DFT results

| compound | space group | theory | result |
|---|---|---|---|
| Sc4NiRu2Zn | R-3m | r2SCAN meta-GGA | D(E<sub>F</sub>) 0.56 per eV per atom |
| BaFe<sub>2</sub>P<sub>2</sub>O<sub>8</sub> | R-3, no. 148 | CHGNet 0.3.0 (machine-learned potential) | K<sub>0</sub> 48 GPa |